PBE gives MnCoPt$_3$Ni$_3$ [P-4m2] a unit-cell volume of 105.4 Å³ and a number of atoms in the cell of 8. HSE06 gives La12AgCu11O36 [P-1] a conventional cell volume (Z = 1) of 696.6 Å³. vdW-DF-cx gives TeAsBr [P2$_1$/m] a unit cell volume of 171.0 Å³ and a number of atoms in the cell of 6. MACE-MPA-0 (machine-learned potential) gives Ag9In2Sb [P2/m] a cell volume V of 232.3 Å³ and a number of formula units Z of 1. LDA gives Co$_2$RuSn [Fm-3m] a unit cell volume of 208.7 Å³, a number of formula units Z of 4 and a volume per atom of 13.04 Å³. MACE-MPA-0 (machine-learned potential) gives Fe$_2$Mn [I4/mmm] a unit cell volume of 65.70 Å³ and a number of formula units Z of 2. r²SCAN+U+rVV10 gives Mg$_2$VO$_3$ [Immm] a unit cell volume (12 atoms) of 114.0 Å³. HISS gives TiNbCu$_4$ [Immm] a cell volume (Z = 2) of 160.2 Å³.